Simulation summary

r²SCAN+rVV10 predicts that V3PdSb3 (space group P21/c) (remark: the magnetic order is undecided) has a largest atom-resolved magnetic moment of 2.06 μB, a μ_0M_s of 0.00 T and an absolute DOS spin polarization at E$_F$ of 0.00 %.
r²SCAN+rVV10 gives triclinic AgCuSF$_6$ (space group P1) an energy relative to competing phases of 24 meV per atom.
r2SCAN gives tetragonal Y$_3$C$_4$ (space group P4/mnc) an avg. on-site spring constant k of Y of 165 N/m and an avg. on-site spring constant k of C of 317 N/m.
r2SCAN predicts that rhombohedral In$_2$Ti$_6$Si$_2$O(PO$_4$)$_{12}$ (space group R-3) has a 11 component of the elastic stiffness tensor in Voigt notation of 152 GPa, a 12 component of the elastic stiffness tensor in Voigt notation of 33.2 GPa, a 13 component of the elastic stiffness tensor in Voigt notation of 57.5 GPa, a 33 component of the elastic stiffness tensor in Voigt notation of 112 GPa, a 44 component of the elastic stiffness tensor in Voigt notation of 53.5 GPa and a 14 component of the elastic stiffness tensor in Voigt notation of -1.9 GPa.
PBEsol gives rhombohedral Sn$_3$GeSe$_4$ (space group R3m) a C44 of 41.52 GPa, a ν$_H$ of 0.276, an aggregate compressional wave velocity V$_P$ of 3.650 km/s, an isotropic aggregate V$_S$ of 2.029 km/s and a Θ$_D$ (elastic) of 227.6 K.
r2SCAN predicts that rhombohedral Zr$_7$C$_2$ (space group R-3m) (NM calculation) has a ρ of 6.27 g/cm³, an E$_{coh}$ per atom of 6.56 eV per atom and a total density of states (TDOS) at E$_F$ of 0.855 per eV per atom.
r2SCAN gives monoclinic Pr$_4$B$_4$O$_{11}$F$_2$ (space group C2/c) a formation energy per atom of -3.4 eV per atom.
r2SCAN predicts that monoclinic Ba$_2$Pt$_2$In$_3$ (space group C2/m) has a V/N of 27 Å3/atom.
r²SCAN with spin–orbit coupling predicts that electrons in the conduction band of B3O6Sm (space group C2/c, no. 15) has a Seebeck coefficient S at T = 600 K and doping concentration 1e+18 cm⁻³ of -768 μV K⁻¹, a Seebeck coefficient S at T = 600 K and doping concentration 1e+19 cm⁻³ of -570 μV K⁻¹, a Seebeck coefficient S at T = 600 K and doping concentration 1e+20 cm⁻³ of -372 μV K⁻¹ and a Seebeck coefficient S at T = 600 K and doping concentration 1e+21 cm⁻³ of -174 μV K⁻¹.
PET-OMat-S (machine-learned potential) predicts that tetragonal SrAl$_2$S$_4$ (space group I422) has a V/N of 24 Å3/atom.
r²SCAN+U gives FeScIn2O6 (space group R3) a separation of the two highest valence bands in the VBM spin channel of 0.02 eV.
r²SCAN+U and PBEsol+U gives β-Mo$_8$O$_{23}$ an ε$_s$ of 21.
r2SCAN gives tetragonal CrSi$_2$ (space group I4/mmm) a ρ of 5.16 g/cm³, an energy relative to competing phases of -123 meV per atom, an E$_{coh}$ per atom of 4.54 eV per atom and a total density of states (TDOS) at E$_F$ of 0.05 per eV per atom. When CrSi2 (C40, P6222) is measured, the density is 4910 kg/m³.
r2SCAN gives orthorhombic Ti$_6$NbGa$_5$ (space group Immm) a worst-axis resistivity scaling figure of merit ρ$_0$ × λ of 30.4 ×10⁻¹⁶ Ω m² and a transport spin polarization of 40 %.
HISS gives monoclinic Y$_3$Zn$_2$Si$_4$ (space group C2/m) a density of states within about 0.4 eV of the Fermi energy of 0.234 states/eV per atom.
r²SCAN+rVV10 with HSE06 band edges predicts that Cu on the Tl site (Cu$_{Tl}$) in orthorhombic TlCuThSe$_3$ (space group Cmcm) (in the growth regime where the defect forms most readily) has a charge-state 0 formation energy (E$_F$ at the VB maximum) of 0.76 eV, a charge-state -1 formation energy (E$_F$ at the VB maximum) of 3.00 eV and a charge-state -2 formation energy (E$_F$ at the VB maximum) of 5.00 eV.
r²SCAN with HSE06 band edges gives interstitial H (H$_{i}$) in triclinic Lu$_5$GaS$_9$ (space group P-1) (in the growth regime where the defect forms most readily) a defect formation energy with E$_F$ halfway between the VBM and CBM of 1.26 eV.
r²SCAN+U predicts that BaMn2(PO4)2 (space group R-3) (at 300 K) has a phonon frequency at 50% of cumulative κ$_{lat}$ (grain size 100 nm) of 77 1/cm and a phonon frequency at 90% of cumulative κ$_{lat}$ (grain size 100 nm) of 301 1/cm.
the study of a defect (r²SCAN, against HSE06's band edges) gives interstitial Cu (Cu$_{i}$) in orthorhombic CaF$_2$ (space group Pnma) an E$_f$(defect) at E$_F$ = (E$_V$ + E$_C$)/2 for the most favorable chemical potentials of 3.98 eV and an interstitial incorporation energy of copper from its elemental phase, with the Fermi level at the centre of the band gap of 3.98 eV.
r2SCAN gives rhombohedral Ag$_2$InGa (space group R3m) a mean Bader effective charge Q$_B$ of Ag of -0.17 e, a mean Bader effective charge Q$_B$ of In of 0.16 e and a mean Bader effective charge Q$_B$ of Ga of 0.19 e.
r2SCAN gives a sheet of NiPSe3 (space group C2/m) (1 layer) (remark: not the ground state) a surface electron affinity (EA) of 4.6 eV.
PBEsol predicts that rhombohedral Ag$_3$AuS$_2$ (space group R32) has a formation energy per atom of 0.0 eV per atom.
r2SCAN predicts that Ba2ZnHfGeO3 (space group P4/nmm) has a formation energy per atom of -2.4 eV per atom.
r2SCAN gives hexagonal Sr$_2$Au$_2$AsP (space group P-6m2) a bulk modulus of 67 GPa.
r2SCAN gives Mg5ZnO6 (space group C2/m) (at 600 K) a lattice contribution to the thermal conductivity of 8.7 W/(m·K), a lattice thermal conductivity κ$_{pure}$ of isotopically pure material of 8.9 W/(m·K), a κ$_L$ at 100 nm grain size of 6.2 W/(m·K), a lattice contribution to the thermal diffusivity of 2.1 mm²/s, a constant-volume volumetric heat capacity ρc_v of 4.11 MJ/(m³ K) and a heat-capacity-weighted phonon–phonon linewidth in per cent of frequency of 3.1.
HSE06 predicts that monoclinic LiMgAl$_2$SbTe$_3$ (space group Cm) has a computed minimum direct band gap of 2.22 eV and a computed energy gap including spin-orbit interaction of 1.95 eV.
r2SCAN predicts that monoclinic Sr$_4$Bi$_2$O$_9$ (space group P2$_1$/c) has an energy above hull (E$_{hull}$) of 0.0 meV per atom, an E$_{coh}$ per atom of 4.69 eV per atom, a ρ of 6.55 g/cm³ and a ΔE$_f$ with SOC of -2.145 eV per atom.
r²SCAN+rVV10 predicts that the (113) surface of ReGaSi (space group Fdd2) (remark: may be polar) has a surface energy σ of 2.1 J m⁻².
r²SCAN+rVV10 predicts that Sr2MnInSe5 (space group Cmc21) has a worst-axis resistivity scaling figure of merit ρ$_0$ × λ of 109 ×10⁻¹⁶ Ω m² and a transport spin polarization of 100 %.
r²SCAN with spin–orbit coupling gives electrons in Cu2CdGeTe2Se2 (space group C2) (remark: The undoped crystal's own electrons and holes change the coefficient by 10 μV/K or more up to 10¹⁹ per cm³ at 600 K and up to 10¹⁹ at 900 K, and the second set's often at heavier doping and lower temperature too. Those values hang on the gap, and on giving electrons and holes the same relaxation time. r2SCAN usually makes a gap too narrow. HSE06 gives these bands a gap of 0.69 eV) a Seebeck coefficient S at T = 600 K and doping concentration 1e+18 cm⁻³ of -160 μV K⁻¹, a Seebeck coefficient S at T = 600 K and doping concentration 1e+19 cm⁻³ of -201 μV K⁻¹ and a Seebeck coefficient S at T = 600 K and doping concentration 1e+20 cm⁻³ of -115 μV K⁻¹.
r2SCAN predicts that Cs2KAg2F7 (space group I4/mmm) has a magnitude of e²qQ/h at the K site of 0.126 MHz, a K NQR frequency ν$_{NQR}$ (highest line) of 0.063 MHz, an Ag-site V$_{zz}$ of 1.86 ×10²¹ V/m² and an EFG asymmetry parameter η at the Ag site of 0.00.
r²SCAN with HSE06 band edges predicts that interstitial Y in A-type Y2O3 (space group P-3m1) has a ZPL energy for hole capture by the +2 charge state of 4.32 eV, a lattice reorganization energy λ (h⁺ capture, initial q = +2) of 0.84 eV, a photoluminescence peak energy for radiative recombination of a valence-band hole with the defect in charge state +2 of 3.48 eV and a luminescence band width at 300 K for capture of a hole by the defect with charge +2 of 0.59 eV.